- R-3m SrCN2(01-12) on Pm-3m LaAlO3(110): r2SCAN+rVV10 ideal work of separation (W_sep) 1.62 J m-2, minimum distance across the interface d_min 2.07 angstrom, dipole potential step across the interface -1.76 eV
- R-3m Bi(0001) grown on Fm-3m Cu(111), coincidence cell 2: r2SCAN+rVV10 ideal work of separation (W_sep) 1.27 J m-2, minimum distance across the interface d_min 2.80 angstrom, work function of the film minus that of the substrate -1.06 eV
- Pm-3m Sr3SnO(110) grown on P-62m Pt2Ge(10-10): r2SCAN+rVV10 ideal work of separation (W_sep) 2.01 J m-2, minimum distance across the interface d_min 2.62 angstrom, work function of the film minus that of the substrate -3.16 eV
- Pm-3m Pd3Sn(111) on P63mc AlN(11-20): r2SCAN+rVV10 (remark: this method failed a lab check: work of separation) ideal work of separation (W_sep) 1.78 J m-2
- Fm-3m BaS(100) grown on Pnnm OsSb2(110): r2SCAN+rVV10 ideal work of separation (W_sep) 0.560 J m-2, minimum distance across the interface d_min 2.66 angstrom, dipole potential step across the interface -1.18 eV
- I-42m Cu2ZnSiTe4(001) grown on P4/nmm Bi2OS2(001): r2SCAN+rVV10 ideal work of separation (W_sep) 0.455 J m-2, minimum distance across the interface d_min 2.29 angstrom, dipole potential step across the interface 0.499 eV
- P4/mmm FePt(101) grown on C2/c ZnSiO3(100): r2SCAN+rVV10 (remark: this method failed a lab check: work of separation) ideal work of separation (W_sep) 1.69 J m-2
- Fm-3m CeO2(110) grown on Pm-3m SrTiO3(110): r2SCAN+rVV10 ideal work of separation (W_sep) 1.27 J m-2, minimum distance across the interface d_min 2.27 angstrom, dipole potential step across the interface -1.03 eV
- R-3m Sb(0001) grown on P6/mmm LaZn5(10-10): r2SCAN+rVV10 ideal work of separation (W_sep) 1.49 J m-2, minimum distance across the interface d_min 2.50 angstrom, work function of the film minus that of the substrate -0.04 eV
- P63/mmc GaSe(0001) on Fd-3m Ag2MoO4(111): r2SCAN+rVV10 ideal work of separation (W_sep) 0.461 J m-2, minimum distance across the interface d_min 2.51 angstrom, dipole potential step across the interface -1.65 eV
- P-3m1 BaMg2P2(10-11) grown on I-42d CuGaSe2(103): r2SCAN+rVV10 ideal work of separation (W_sep) 0.727 J m-2, minimum distance across the interface d_min 2.22 angstrom, dipole potential step across the interface -1.59 eV
- Fm-3m TaN(100) on R-3m Bi2Te3(0001): r2SCAN+rVV10 (remark: this method failed a lab check: work of separation) ideal work of separation (W_sep) 0.80 J m-2